First-principles data

Within r²SCAN, hexagonal SmIr$_3$B$_2$ (space group No. 191) is found to have an unscreened intraband plasma energy of 4.35 eV, a lowest bare plasma energy over all polarisations of 3.43 eV, a ħω of the lowest plasmon of 19.53 eV, a total solar absorptance of an opaque surface of 44 %, a daylight transmission at 10 nm thickness of 21 % and a width of the hyperbolic region of 0.00 eV.

Within r²SCAN, cubic Y$_3$AlN (space group No. 221) is found to have an unscreened intraband plasma energy of 3.22 eV, a ħω of the lowest plasmon of 0.72 eV, an interband absorption edge of 1.06 eV, a width of the transparent region above the plasmon frequency of 0.34 eV, a total solar absorptance of an opaque surface of 51 % and a daylight transmission at 10 nm thickness of 21 %.

orthorhombic ZrCr$_2$ (space group No. 63) was studied in r²SCAN, where its unscreened intraband plasma energy equals 2.24 eV, its lowest bare plasma energy over all polarisations equals 2.16 eV, its total solar absorptance of an opaque surface equals 41 %, its daylight transmission at 10 nm thickness equals 18 % and its ⟨ε$_2$^inter⟩ (800–2500 nm) equals 49.

orthorhombic Ca$_3$Cu$_6$Ga$_5$ (space group No. 71) was studied in r²SCAN, where its unscreened intraband plasma energy equals 4.48 eV, its lowest bare plasma energy over all polarisations equals 4.22 eV, its ħω of the lowest plasmon equals 13.35 eV, its plasmonic quality factor −ε$_1$/ε$_2$ at 633 nm equals 0.65, its total solar absorptance of an opaque surface equals 31 % and its daylight transmission at 10 nm thickness equals 30 %.

cubic V$_6$NiAs (space group No. 200) was studied in r²SCAN, where its unscreened intraband plasma energy equals 3.10 eV, its ħω of the lowest plasmon equals 20.19 eV, its plasmonic quality factor −ε$_1$/ε$_2$ at 633 nm equals 0.29, its total solar absorptance of an opaque surface equals 34 %, its daylight transmission at 10 nm thickness equals 14 % and its ⟨ε$_2$^inter⟩ (800–2500 nm) equals 62.

Ru2RhAl3 (space group P4/mmm) was studied in r²SCAN, where its unscreened intraband plasma energy equals 6.45 eV, its lowest bare plasma energy over all polarisations equals 5.87 eV, its ħω of the lowest plasmon equals 20.89 eV, its plasmonic quality factor −ε$_1$/ε$_2$ at 633 nm equals 0.16, its total solar absorptance of an opaque surface equals 39 % and its daylight transmission at 10 nm thickness equals 45 %.

Within r²SCAN, Ni7GaB2 (space group I4/mmm) is found to have an unscreened intraband plasma energy of 3.34 eV, a lowest bare plasma energy over all polarisations of 2.68 eV, a ħω of the lowest plasmon of 18.30 eV, a plasmonic quality factor −ε$_1$/ε$_2$ at 633 nm of 0.26, a total solar absorptance of an opaque surface of 37 % and a daylight transmission at 10 nm thickness of 21 %.

Sr2Ir2AlSi (space group P4mm) was studied in r²SCAN, where its unscreened intraband plasma energy equals 3.27 eV, its lowest bare plasma energy over all polarisations equals 3.22 eV, its total solar absorptance of an opaque surface equals 50 %, its daylight transmission at 10 nm thickness equals 38 % and its width of the hyperbolic region equals 0.00 eV.

Within r²SCAN, CuSn2SeS3 (space group R-3m) is found to have an unscreened intraband plasma energy of 3.10 eV, a lowest bare plasma energy over all polarisations of 2.81 eV, a ħω of the lowest plasmon of 0.99 eV, a width of the transparent region above the plasmon frequency of 0.23 eV, a total solar absorptance of an opaque surface of 68 % and a daylight transmission at 10 nm thickness of 52 %.

Within r²SCAN, rhombohedral BaMg$_2$Zn$_2$Sn$_2$ (space group No. 166) is found to have an unscreened intraband plasma energy of 3.36 eV, a lowest bare plasma energy over all polarisations of 2.58 eV, a ħω of the lowest plasmon of 11.15 eV, an interband absorption edge of 0.32 eV, a total solar absorptance of an opaque surface of 44 % and a daylight transmission at 10 nm thickness of 14 %.

hexagonal BaPdAs (space group No. 194) was studied in r2SCAN+rVV10, where its unscreened intraband plasma energy equals 4.32 eV, its lowest bare plasma energy over all polarisations equals 1.15 eV, its ħω of the lowest plasmon equals 2.98 eV, its width of the transparent region above the plasmon frequency equals 0.00 eV and its total solar absorptance of an opaque surface equals 50 %.

Within r²SCAN, SrRhZn2Ga (space group P4/mmm) is found to have an unscreened intraband plasma energy of 3.22 eV, a lowest bare plasma energy over all polarisations of 3.06 eV, a ħω of the lowest plasmon of 12.42 eV, a total solar absorptance of an opaque surface of 58 %, a daylight transmission at 10 nm thickness of 33 % and a width of the hyperbolic region of 0.00 eV.

tetragonal Mg$_2$Cu$_2$In (space group No. 127) was studied in r²SCAN, where its unscreened intraband plasma energy equals 6.42 eV, its lowest bare plasma energy over all polarisations equals 5.79 eV, its ħω of the lowest plasmon equals 11.39 eV, its plasmonic quality factor −ε$_1$/ε$_2$ at 633 nm equals 1.8, its total solar absorptance of an opaque surface equals 18 % and its daylight transmission at 10 nm thickness equals 20 %.

Within r²SCAN, BaYMg2 (space group P4/mmm) is found to have an unscreened intraband plasma energy of 3.22 eV, a lowest bare plasma energy over all polarisations of 2.57 eV, a ħω of the lowest plasmon of 9.50 eV, a plasmonic quality factor −ε$_1$/ε$_2$ at 633 nm of 0.25, a total solar absorptance of an opaque surface of 43 % and a daylight transmission at 10 nm thickness of 35 %.

cubic Mn$_2$TiGe (space group No. 225) was studied in r²SCAN, where its unscreened intraband plasma energy equals 4.16 eV, its ħω of the lowest plasmon equals 18.71 eV, its total solar absorptance of an opaque surface equals 47 %, its daylight transmission at 10 nm thickness equals 26 % and its ⟨ε$_2$^inter⟩ (800–2500 nm) equals 27.

orthorhombic MgAg (space group No. 62) was studied in r²SCAN, where its unscreened intraband plasma energy equals 7.22 eV, its lowest bare plasma energy over all polarisations equals 6.32 eV, its ħω of the lowest plasmon equals 8.34 eV, its plasmonic quality factor −ε$_1$/ε$_2$ at 633 nm equals 2.1, its total solar absorptance of an opaque surface equals 19 % and its daylight transmission at 10 nm thickness equals 34 %.

Within r²SCAN, monoclinic HfTi$_5$N$_4$ (space group No. 12) is found to have an unscreened intraband plasma energy of 3.24 eV, a lowest bare plasma energy over all polarisations of 2.58 eV, a ħω of the lowest plasmon of 16.12 eV, a plasmonic quality factor −ε$_1$/ε$_2$ at 633 nm of 0.14, a total solar absorptance of an opaque surface of 43 % and a daylight transmission at 10 nm thickness of 26 %.

rhombohedral Pd$_3$Se$_4$ (space group No. 166) was studied in r2SCAN+rVV10, where its unscreened intraband plasma energy equals 4.62 eV, its lowest bare plasma energy over all polarisations equals 3.44 eV, its ħω of the lowest plasmon equals 18.08 eV, its plasmonic quality factor −ε$_1$/ε$_2$ at 633 nm equals 0.78, its total solar absorptance of an opaque surface equals 30 % and its daylight transmission at 10 nm thickness equals 23 %.

Within r²SCAN, orthorhombic MgInGa$_4$ (space group No. 71) is found to have an unscreened intraband plasma energy of 7.29 eV, a lowest bare plasma energy over all polarisations of 5.80 eV, a ħω of the lowest plasmon of 12.88 eV, a plasmonic quality factor −ε$_1$/ε$_2$ at 633 nm of 0.50, a total solar absorptance of an opaque surface of 24 % and a daylight transmission at 10 nm thickness of 10 %.

Within r²SCAN, Pd8In2As (space group P4/mmm) is found to have an unscreened intraband plasma energy of 3.91 eV, a lowest bare plasma energy over all polarisations of 3.41 eV, a plasmonic quality factor −ε$_1$/ε$_2$ at 633 nm of 0.48, a total solar absorptance of an opaque surface of 36 %, a daylight transmission at 10 nm thickness of 22 % and a width of the hyperbolic region of 0.00 eV.

Within r²SCAN, hexagonal La$_2$Cu$_2$SnSi (space group No. 187) is found to have an unscreened intraband plasma energy of 2.19 eV, a lowest bare plasma energy over all polarisations of 0.68 eV, a ħω of the lowest plasmon of 12.90 eV, a total solar absorptance of an opaque surface of 51 %, a daylight transmission at 10 nm thickness of 35 % and a width of the hyperbolic region of 0.00 eV.

Within r2SCAN+rVV10, hexagonal LaGaBi$_2$ (space group No. 191) is found to have an unscreened intraband plasma energy of 3.44 eV, a lowest bare plasma energy over all polarisations of 2.66 eV, a ħω of the lowest plasmon of 13.92 eV, a plasmonic quality factor −ε$_1$/ε$_2$ at 633 nm of 0.12, a total solar absorptance of an opaque surface of 40 % and a daylight transmission at 10 nm thickness of 29 %.

tetragonal La$_2$Pd$_4$Al$_3$Ge (space group No. 115) was studied in r²SCAN, where its unscreened intraband plasma energy equals 4.17 eV, its lowest bare plasma energy over all polarisations equals 2.80 eV, its ħω of the lowest plasmon equals 12.31 eV, its plasmonic quality factor −ε$_1$/ε$_2$ at 633 nm equals 0.55, its total solar absorptance of an opaque surface equals 36 % and its daylight transmission at 10 nm thickness equals 36 %.

monoclinic Zr$_2$SeS$_2$ (space group No. 12) was studied in r²SCAN, where its unscreened intraband plasma energy equals 3.64 eV, its lowest bare plasma energy over all polarisations equals 3.03 eV, its ħω of the lowest plasmon equals 19.75 eV, its plasmonic quality factor −ε$_1$/ε$_2$ at 633 nm equals 0.24, its total solar absorptance of an opaque surface equals 56 % and its daylight transmission at 10 nm thickness equals 64 %.

Within r²SCAN, monoclinic HfRhZn$_3$ (space group No. 11) is found to have an unscreened intraband plasma energy of 3.25 eV, a lowest bare plasma energy over all polarisations of 2.76 eV, a ħω of the lowest plasmon of 14.48 eV, a plasmonic quality factor −ε$_1$/ε$_2$ at 633 nm of 0.03, a total solar absorptance of an opaque surface of 43 % and a daylight transmission at 10 nm thickness of 21 %.

La2Pd4CuSb3 (space group P-4m2) was studied in r²SCAN, where its unscreened intraband plasma energy equals 3.48 eV, its lowest bare plasma energy over all polarisations equals 2.08 eV, its ħω of the lowest plasmon equals 12.62 eV, its total solar absorptance of an opaque surface equals 48 %, its daylight transmission at 10 nm thickness equals 31 % and its width of the hyperbolic region equals 0.00 eV.

Within r²SCAN, orthorhombic Nb$_{13}$W$_3$ (space group No. 38) is found to have an unscreened intraband plasma energy of 7.49 eV, a lowest bare plasma energy over all polarisations of 7.41 eV, a ħω of the lowest plasmon of 10.47 eV, a plasmonic quality factor −ε$_1$/ε$_2$ at 633 nm of 0.11, a total solar absorptance of an opaque surface of 32 % and a daylight transmission at 10 nm thickness of 20 %.

Within r²SCAN, cubic La$_2$Rh$_6$B (space group No. 225) is found to have an unscreened intraband plasma energy of 5.40 eV, a ħω of the lowest plasmon of 11.99 eV, a plasmonic quality factor −ε$_1$/ε$_2$ at 633 nm of 0.03, a total solar absorptance of an opaque surface of 41 %, a daylight transmission at 10 nm thickness of 27 % and a ⟨ε$_2$^inter⟩ (800–2500 nm) of 30.

tetragonal Hf$_4$Ru$_5$In (space group No. 123) was studied in r²SCAN, where its unscreened intraband plasma energy equals 3.93 eV, its lowest bare plasma energy over all polarisations equals 3.16 eV, its ħω of the lowest plasmon equals 12.92 eV, its total solar absorptance of an opaque surface equals 49 %, its daylight transmission at 10 nm thickness equals 23 % and its width of the hyperbolic region equals 0.00 eV.

hexagonal TaCuAu (space group No. 187) was studied in r²SCAN, where its unscreened intraband plasma energy equals 4.88 eV, its lowest bare plasma energy over all polarisations equals 3.06 eV, its ħω of the lowest plasmon equals 14.56 eV, its plasmonic quality factor −ε$_1$/ε$_2$ at 633 nm equals 0.03, its total solar absorptance of an opaque surface equals 41 % and its daylight transmission at 10 nm thickness equals 13 %.

Within r²SCAN, tetragonal Hf$_5$Rh$_4$Cu (space group No. 123) is found to have an unscreened intraband plasma energy of 5.26 eV, a lowest bare plasma energy over all polarisations of 3.14 eV, a ħω of the lowest plasmon of 12.33 eV, a plasmonic quality factor −ε$_1$/ε$_2$ at 633 nm of 0.71, a total solar absorptance of an opaque surface of 38 % and a daylight transmission at 10 nm thickness of 46 %.

Within r²SCAN, tetragonal Pt$_2$ZnAl$_2$ (space group No. 127) is found to have an unscreened intraband plasma energy of 5.71 eV, a lowest bare plasma energy over all polarisations of 5.02 eV, a ħω of the lowest plasmon of 17.76 eV, a plasmonic quality factor −ε$_1$/ε$_2$ at 633 nm of 0.30, a total solar absorptance of an opaque surface of 36 % and a daylight transmission at 10 nm thickness of 21 %.